Calculated properties

crystal	space group	case	theory	remark	result
Y2Pd2Ge3	Cmcm	-	r2SCAN meta-GGA	-	ΔHf -0.91 eV per atom
Ni2IrGa3	P4/mmm	-	r2SCAN meta-GGA	-	electron occupation of the 3d subshell per nickel atom 8.9; mean energy of the filled nickel 3d states measured from the Fermi level -2.19 eV; electron occupation of the 5d subshell per iridium atom 8.1; mean energy of the filled iridium 5d states measured from the Fermi level -3.42 eV; electron occupation of the 4s subshell per gallium atom 1.0; mean energy of the filled gallium 4s states measured from the Fermi level -8.16 eV
Ti5ZnGa4	P4/mmm	-	r2SCAN meta-GGA	-	G 76.4 GPa; Young modulus 190 GPa; negative ratio of transverse to axial strain 0.24; ρ 6.27 g/cm³; incompressibility K 124 GPa; universal elastic anisotropy index 0.74
Cr2VS4	Cm	-	r2SCAN and HSE06	-	second-order elastic constant C44 67.9 GPa; second-order elastic constant C55 56.9 GPa; second-order elastic constant C66 56.6 GPa; second-order elastic constant C15 -10.8 GPa; second-order elastic constant C25 9.2 GPa; second-order elastic constant C35 20.2 GPa
Tl2CaSe2	R-3m	(0001) surface plane	r2SCAN+rVV10	-	valence band maximum below the vacuum level 4.00 eV
CsSrBi	P4/nmm	(100) surface, 11.4 Å film	SCAN+rVV10	-	surface electron affinity χ 2.19 eV
YAgCuIn	F-43m	-	OFR2	-	mean density of states in a window of roughly ±0.4 eV centred on EF 0.370 states/eV per atom
CsPbCO3F	P-6m2	+1% biaxial strain in the (0001) plane	r2SCAN meta-GGA	-	lowest q = 0 optical phonon frequency ν_opt (minus sign if imaginary) -80.80 cm^-1
FrTcF6	R-3m	-	r2SCAN meta-GGA	-	Tc magnetic moment 1.10 μB; F magnetic moment 0.05 μB
YZn2Al2	Fmmm	-	r2SCAN meta-GGA	-	computed band gap 0.00 eV
CaMg3Cu8	R3m	-	r2SCAN meta-GGA	-	400–700 nm absorption cross section per volume of a sphere in water in the small-particle limit 26 μm²/μm³; 700–1350 nm absorption cross section per volume of a sphere in water in the small-particle limit 2.5 μm²/μm³
HfV3O9	Ama2	-	HSE06 hybrid DFT	the magnetic order is undecided	site magnetic moment (max.) 0.66 μB; spontaneous magnetization 0.05 T; E(lowest non-FM order) − E(FM) 0.0 meV per magnetic atom
Sc4Sb2AsS	P2/m	-	r2SCAN meta-GGA	-	real part of the dielectric constant at a wavelength of 633 nm 6.9; imaginary part of the relative permittivity at 633 nm 11
La2NiIr	Amm2	-	r2SCAN meta-GGA	-	electron occupation of the 5d subshell per lanthanum atom 2.2; mean energy of the filled lanthanum 5d states measured from the Fermi level -2.36 eV; electron occupation of the 4f subshell per lanthanum atom 0.2; mean energy of the filled lanthanum 4f states measured from the Fermi level -1.80 eV; electron occupation of the 3d subshell per nickel atom 8.9; mean energy of the filled nickel 3d states measured from the Fermi level -1.65 eV
ZrRh2Ga	Fm-3m	-	DFT-LDA	-	mean density of states in a window of roughly ±0.2 eV centred on EF 0.847 states/eV per atom; mean magnitude of the group velocity on the Fermi surface 2.991 10⁵ m/s
Cd2PbAs2	P-3m1	-	r2SCAN+rVV10	-	average net Bader charge per Cd atom 0.52 e; average net Bader charge per Pb atom 0.77 e; average net Bader charge per As atom -0.90 e
YSiBO5	P31	-	r2SCAN meta-GGA	-	Fröhlich coupling constant α for electrons 5.03; binding energy of the electron polaron 362 meV; Frohlich coupling strength for holes 7.09; mean LO phonon frequency ωLO 67 meV
Ti2NbSi6	C222	(0 0 1) surface plane, 13.1 Å film	DFT-LDA	-	mean density of states in a window of roughly ±0.2 eV centred on EF 0.577 states/eV per atom
CeH2P2O6	P-3m1	sheet, 3 layers	r2SCAN+D3(BJ)	-	cleavage energy 0.29 J/m²
Bi3AsS3	P21/m	-	r2SCAN+D4	-	ρ 6.93 g/cm³; energy relative to the most stable decomposition products 64 meV per atom
Er2Mo2C3	C2/m	-	r2SCAN meta-GGA	metallic, and in good metals electrons carry most of the heat	B/G 1.54; longitudinal speed of sound 5.89 km s⁻¹; shear sound velocity 3.47 km s⁻¹; average speed of sound 3.85 km s⁻¹; ΘD 471 K; theoretical minimum κL 1.2 W/(m K)
ZrSi2(021) (Cmcm)/Cr2AlC(0001) (P63/mmc)	-	-	r2SCAN+rVV10	-	work of separation (WoS) 4.41 J/m²; minimum atom–atom distance between film and substrate 2.24 Å; work function difference (ZrSi2 minus Cr2AlC) 0.16 eV
Ba3Si5	Cmcm	-	r2SCAN meta-GGA	-	imaginary part of the interband dielectric function at 3 eV 10; imaginary part of the interband dielectric function at 5 eV 9.6
diamond cubic Si	Fd-3m	chlorine interstitial	HSE06 hybrid DFT	-	ε(1+/0) − Ev 1.12 eV; Ec − ε(1+/0) 0.03 eV
TaMo2Ga2B4	Pmma	-	r2SCAN meta-GGA	-	G 157 GPa; Young modulus 389 GPa
MgZn3Ga	P21/m	-	r2SCAN meta-GGA	metallic, and in good metals electrons carry most of the heat	B/G 2.50; longitudinal speed of sound 3.49 km s⁻¹; shear sound velocity 1.78 km s⁻¹; average speed of sound 2.00 km s⁻¹; ΘD 233 K; theoretical minimum κL 0.60 W/(m K)
CaYIr4	F-43m	-	HSE06 hybrid DFT	-	computed band gap 0.00 eV
tetragonal PbTiO3	P4mm	Pb on Ti's site, in the growth that favours it most	r2SCAN with HSE06 band edges	further charges may be stable	defect formation energy at the valence band maximum (q = 0) 1.14 eV; defect formation energy at the valence band maximum (q = -1) 2.90 eV; defect formation energy at the valence band maximum (q = -2) 4.27 eV
Ca2TmNbO6	Imm2	(0 0 1) surface plane	r2SCAN meta-GGA	perhaps lowered by a distortion	γ_surf 1.83 J/m²
Y4MgV3O12	P-1	-	HSE06 hybrid DFT	-	computed smallest direct band-gap energy Eg,dir 2.09 eV
CuGe2P3	Cc	-	HSE06 with spin–orbit coupling	-	number density of carriers of each sign without doping at 300 K 2.7e+13 cm⁻³; number density of carriers of each sign without doping at 600 K 4.6e+16 cm⁻³; number density of carriers of each sign without doping at 900 K 8.2e+17 cm⁻³
Ba5Ca4	I4/mmm	-	r2SCAN meta-GGA	-	computed band gap 0.00 eV